DFT results

[r2SCAN + spin-orbit coupling] cubic HfRuIrAl (space group F-43m) (remark: The undoped crystal's own electrons and holes change the coefficient by 10 μV/K or more up to 10¹⁹ per cm³ at 300 K, up to 10¹⁹ at 600 K and up to 10²⁰ at 900 K, and the second set's often at heavier doping and lower temperature too. Those values, of which some even have their sign reversed, hang on the gap, and on giving electrons and holes the same relaxation time. HSE06 gives these bands a gap of 0.49 eV): intrinsic charge-carrier density (ni, 300 K) = 3.9e+18 cm^-3, intrinsic charge-carrier density (ni, 600 K) = 2.2e+19 cm^-3, intrinsic charge-carrier density (ni, 900 K) = 5.5e+19 cm^-3